DFT results

Q: What does HSE give for a native oxygen interstitial (O_i) in strontianite (strontium carbonate)?
A: The transition level ε(0/+) measured from the VBM is 0.63 eV, the transition level ε(0/+) measured down from the CBM is 5.82 eV, the transition level ε(−/0) measured from the VBM is 3.00 eV, the transition level ε(−/0) measured down from the CBM is 3.44 eV, the transition level ε(2−/−) measured from the VBM is 3.79 eV and the transition level ε(2−/−) measured down from the CBM is 2.65 eV.